Simulation summary

tetragonal ScTa2N (space group I4/mmm, tetragonal) / r2SCAN / net magnetic moment: 0.00 μB per formula unit
tetragonal HfZrSb (space group I4/mmm, tetragonal) / r2SCAN / net magnetic moment: 0.00 μB per formula unit
rhombohedral Tl2AgFeF6 (space group R-3, rhombohedral) / r2SCAN+U / net magnetic moment: 0.00 μB per formula unit
hexagonal In5AsSe9 (space group P63cm, hexagonal) / r2SCAN+rVV10 / net magnetic moment: 0.00 μB per formula unit
tetragonal Bi2OSe2 (space group P4/nmm, tetragonal) / r2SCAN+rVV10 / net magnetic moment: 0.00 μB per formula unit
MnP-type NiSi / PBE / net magnetic moment: 0.00 μB per formula unit
tetragonal V2MnRu2Ir (space group I4/mmm, tetragonal) / PBEsol (remark: not the ground state) / net magnetic moment: 4.85 μB per formula unit
LaFe4Sb12 (space group Im-3) / PBEsol / net magnetic moment: 0.87 μB per formula unit